formula  space group  theory  mean surface energy γ of the equilibrium morphology (slabs relaxed by ML force field, not by DFT) [J m⁻²]  surface area share of the dominant form in the equilibrium morphology (slabs relaxed by ML potential, not DFT) [%]  equilibrium crystal shape (ECS) flatness (slabs relaxed by ML potential, not DFT)  equilibrium crystal shape (ECS) elongation from MLFF-relaxed slabs without DFT relaxation  sphericity of the equilibrium crystal shape from slabs relaxed with a machine-learning potential rather than DFT
ZnBa₂S₃  Pnma, #62  a learned potential, on slabs that it relaxed and DFT didn't  0.61  44  1.02  1.33  0.90
Nb2Si  I4/mcm  a learned potential, on slabs that it relaxed and DFT didn't  2.881  38  1.1  1  0.98